Calculated properties

NbRu2Ir in P4/mmm, no. 123 was studied in r2SCAN, where its convex hull distance ΔE_hull equals 7 meV per atom, its cohesive energy equals 6.90 eV atom⁻¹, its density of states at the Fermi level equals 0.93 per eV per atom, its bare linear specific-heat coefficient γ_b equals 8.76 mJ/(mol K²), its calculated density equals 13.85 g cm⁻³ and its formation energy with SOC equals -0.366 eV atom⁻¹.

Within PBEsol+DMFT, the (100) face of CaNiPN in P4/nmm, no. 129 (t_film = 9.0 Å) is found to have a Sommerfeld coefficient γ of 2.928 mJ/(mol K²).

Ti3Mo2Co in P4/mmm was studied in PBEsol+DMFT, where its Sommerfeld coefficient γ equals 19.854 mJ/(mol K²).

Within r2SCAN, MgAl2S4 in Fd-3m is found to have a C_V,m at 50 K of 16.8 J/(mol K), a C_V,m at 100 K of 65.1 J/(mol K), a C_V,m at 200 K of 127.4 J/(mol K), a C_V,m at 298 K of 149.8 J/(mol K), a C_V,m at 600 K of 168.0 J/(mol K) and a C_V,m at 1000 K of 172.2 J/(mol K).